Calculated properties

- glassy O0.7143Ta0.2857, holes trapped by the film itself, averaged over sites: r2SCAN meta-GGA (remark: the same calculation in HSE06 failed its lab check; a learned potential made the glass) transition level above valence band (+2/+1) 0.93 eV, transition level above valence band (+1/0) 0.34 eV, transition level above valence band (+2/0) 0.63 eV
- Ag2Ta4O11 (R-3c), O vacancy, site 36f at 0.03 0.28 0.53: HSE06 hybrid DFT (remark: further charges may be stable) transition level above valence band (+2/0) 2.86 eV, transition level below conduction band (+2/0) 1.27 eV
- IGZO (#10), nearest-neighbor Ga_{Zn}–N_{O} pair, ordered alloy: r2SCAN meta-GGA transition level above valence band (+1/0) 0.55 eV
- baddeleyite-type hafnium oxide, nearest-neighbor In_{Hf}–S_{O} pair: r2SCAN meta-GGA (remark: a level of In_Hf–S_O may be missing) transition level above valence band (+3/+1) 1.01 eV, transition level above valence band (+1/-1) 1.39 eV
- ordered Hf0.75Zr0.25O2 (#121), Ho_{Zr} center: r²SCAN with HSE06 band edges (remark: 4f levels left out) transition level above valence band (+1/-1) 1.11 eV, transition level below conduction band (+1/-1) 5.04 eV
- chalcopyrite ZnSiAs2 (I-42d), As vacancy: r²SCAN with HSE06 band edges transition level above valence band (+1/0) 0.53 eV, transition level below conduction band (+1/0) 1.23 eV, transition level above valence band (0/-1) 0.57 eV, transition level below conduction band (0/-1) 1.20 eV, transition level above valence band (-1/-2) 1.32 eV, transition level below conduction band (-1/-2) 0.45 eV
- C10H6N2O4 (#2), Va_{O} center, Wyckoff site 2i, x = 0.29, y = 0.43, z = 0.92: HSE06 hybrid DFT transition level above valence band (+1/0) 0.38 eV, transition level below conduction band (+1/0) 2.46 eV
- alpha-cristobalite GeO2 (P41212), Sb on Ge's site: r²SCAN with HSE06 band edges transition level above valence band (+1/0) 3.59 eV, transition level below conduction band (+1/0) 1.86 eV, transition level above valence band (0/-1) 3.75 eV, transition level below conduction band (0/-1) 1.70 eV